DFT results

Calculations on monoclinic SrSAt (space group No. 12) with r2SCAN+rVV10 shifted to the HSE06 gap yield a n (E ∥ b, λ = 589 nm) of 2.06, a n(589 nm) at 37° from the a axis of 2.06 and a principal index of refraction at λ = 589 nm with vibration direction 23° from c of 2.46.

Calculations on α-Sr2CrO4 (space group No. 139) with r2SCAN+U and HSE06 yield a frequency ω of the strongest infrared-active mode of 230 1/cm, an integrated molar absorption coefficient of the strongest IR band of 2367 km/mol, an IR intensity summed over all modes of 9608 km/mol and a highest polar LO phonon frequency of 743 1/cm.

With r2SCAN meta-GGA, we obtain for orthorhombic Hf3Co (space group No. 63) a magnetization M of 0.0 Bohr magnetons per atom.

Calculations on Ni2B (space group I4/mcm) (+2% biaxial strain in the (001) plane) with PET-MAD-S 1.6 (machine-learned potential) (remark: without LO-TO splitting) yield a top zone-centre optical mode of 454 1/cm.